Computed values

Compound; Symmetry; Functional; Result
GaCr₂W; #123; r2SCAN with spin–orbit coupling; Cr orbital magnetic moment (spin quantization axis along a) -0.022 μB
Co₃VTi₄; #47; r2SCAN with spin–orbit coupling; "V orbital magnetic moment (spin quantization axis along a) -0.018 μB; V orbital moment for magnetization along the b axis -0.017 μB"
FeNb₃Ta₂; #65; r2SCAN with spin–orbit coupling; "Ta orbital moment for magnetization along the b axis -0.008 μB; Fe orbital moment for magnetization along the b axis 0.054 μB; μ_orb of Ta (spins ∥ c) -0.014 μB; μ_orb of Fe (spins ∥ c) 0.061 μB"
PdCo₂; #139; r2SCAN with spin–orbit coupling; "μ_orb of Co (spins ∥ c) 0.086 μB; Co orbital magnetic moment (spin quantization axis along a) 0.073 μB; Pd orbital magnetic moment (spin quantization axis along a) 0.028 μB"